When CNTi2 (space group P4/mmm) is calculated with GFN1-xTB (tight binding), the conventional cell volume (Z = 1) is 38.06 Å³ and the volume per atom is 9.514 Å³.
We ran PBEsol on Sr2AgSn3 (space group Cm) and found that its cell volume is 334.8 Å³, its number of formula units Z is 2 and its volume per atom is 27.90 Å³.
We ran r2SCAN+U on FeO6Sr2Ta (space group Fm-3m) and found that its unit-cell volume (Z = 4) is 504.0 Å³.
We ran SevenNet-0 (machine-learned potential) on CdMgO2 (space group I-42d) and found that its volume of the conventional unit cell is 231.9 Å³ and its number of formula units Z is 4.